DFT (r2SCAN) predicts that monoclinic RhCoNi2Cu2 in Cm, no. 8 (remark: doubtful) has a conventional cell volume of 139.3 Å³, a number of atoms in the cell of 12 and a volume per atom of 11.61 Å³. N12-SX gives tetragonal ordered BeZn0.5Hg0.5S2 in P-42m, no. 111 a unit cell volume of 145.0 Å³, a number of atoms in the cell of 8 and a volume per atom of 18.12 Å³. DFT (r2SCAN) gives rhombohedral LaAgO3 in R-3c, no. 167 a unit cell volume (hexagonal axes) of 404.4 Å³ and a number of atoms in the cell of 30. DFT-PBE predicts that tetragonal MnCoNi6 in P4/mmm, no. 123 has a unit cell volume (Z = 1) of 89.31 Å³. r2SCAN+U gives Mn2AlO4 in Pnma a cell volume V of 313.6 Å³ and a number of atoms in the cell of 28. DFT-PBEsol predicts that AuAlSe2O8 in C2/m has a unit-cell volume (24 atoms) of 359.7 Å³. DFT-PBE gives tetragonal AlCd2 in I4/mmm, no. 139 a conventional cell volume of 130.1 Å³ and a number of atoms in the cell of 6. r2SCAN+D4 gives Al(TeO3)(OH) in P21/m a unit-cell volume (Z = 2) of 154.4 Å³. DFT (r2SCAN) predicts that Y5S6 in C2/m has a cell volume V of 502.9 Å³, a number of formula units Z of 2 and a volume per atom of 22.86 Å³. DFT (r2SCAN) gives tetragonal Ca5Pt2ICl in I4/mcm, no. 140 a conventional cell volume of 1022 Å³ and a number of atoms in the cell of 36. PET-MAD-S 1.6 (machine-learned potential) gives BaZnGa in Pnma a unit cell volume (Z = 4) of 305.6 Å³ and a volume per atom of 25.46 Å³. optB88-vdW predicts that orthorhombic RuOI2 in Immm, no. 71 has a unit cell volume of 203.1 Å³ and a number of atoms in the cell of 8.